DFT results

r²SCAN run on Ce₄CmO₁₀ [I4/mmm, tetragonal] finished: hull distance = 3 meV per atom, cohesive energy E_c = 6.78 eV atom⁻¹, calculated density = 8.03 g/cm³, total moment μ_tot = 0.00 μB per formula unit, heat of formation with spin-orbit effects included = -3.591 eV atom⁻¹
r2SCAN+rVV10 run on C12H18F12FeN6Sb2 [R-3] finished: hull distance = 231 meV per atom, cohesive energy E_c = 4.41 eV atom⁻¹, calculated density = 2.20 g/cm³, heat of formation with spin-orbit effects included = -0.795 eV atom⁻¹
r2SCAN+rVV10 run on W₃Te₂Se₂S₂ [P3m1, trigonal] finished: hull distance = 81 meV per atom, cohesive energy E_c = 5.11 eV atom⁻¹, calculated density = 8.66 g/cm³, heat of formation with spin-orbit effects included = -0.441 eV atom⁻¹
r²SCAN run on PbNaRbO₃ [C2/c, monoclinic] finished: hull distance = 31 meV per atom, cohesive energy E_c = 3.58 eV atom⁻¹, calculated density = 5.83 g/cm³, heat of formation with spin-orbit effects included = -1.356 eV atom⁻¹
r2SCAN+rVV10 run on NaTl3Se2 [C2/m] finished: hull distance = 30 meV per atom, cohesive energy E_c = 2.87 eV atom⁻¹, calculated density = 7.04 g/cm³, heat of formation with spin-orbit effects included = -0.551 eV atom⁻¹
r2SCAN+rVV10 run on SnTl₃Br₆ [R-3, rhombohedral] finished: hull distance = 64 meV per atom, cohesive energy E_c = 2.79 eV atom⁻¹, calculated density = 5.68 g/cm³, heat of formation with spin-orbit effects included = -0.798 eV atom⁻¹
r²SCAN run on CuCs₂F₅ [P4/mmm, tetragonal] finished: hull distance = 0.0 meV per atom, cohesive energy E_c = 3.65 eV atom⁻¹, calculated density = 4.16 g/cm³
r2SCAN+rVV10 run on InCuTe₂ [I-42d, tetragonal] finished: hull distance = 0.0 meV per atom, cohesive energy E_c = 3.28 eV atom⁻¹, calculated density = 6.04 g/cm³, heat of formation with spin-orbit effects included = -0.326 eV atom⁻¹ [experimental value: cohesive energy 2.78 eV per atom (mass spectrometry), density 6.1 g/cm³ (chalcopyrite), formation enthalpy -107.1 kJ/mol, or -0.2775 eV/atom]
r²SCAN run on Ag3BiS3 [R-3] finished: hull distance = 58 meV per atom, cohesive energy E_c = 3.00 eV atom⁻¹, calculated density = 6.59 g/cm³, heat of formation with spin-orbit effects included = -0.132 eV atom⁻¹
r²SCAN run on Y2WO4(TeO3)2 [C2/c] finished: hull distance = 0.0 meV per atom, cohesive energy E_c = 5.72 eV atom⁻¹, calculated density = 6.47 g/cm³, heat of formation with spin-orbit effects included = -2.430 eV atom⁻¹
r2SCAN+U+rVV10 run on CrTl₃K₃Br₈ [C2/m, monoclinic] finished: hull distance = 48 meV per atom, calculated density = 4.32 g/cm³, heat of formation with spin-orbit effects included = -1.287 eV atom⁻¹
r2SCAN+rVV10 run on NpAc₃Rb₃Se₈ [R-3m, rhombohedral] finished: hull distance = 36 meV per atom, cohesive energy E_c = 4.68 eV atom⁻¹, calculated density = 5.38 g/cm³, heat of formation with spin-orbit effects included = -1.969 eV atom⁻¹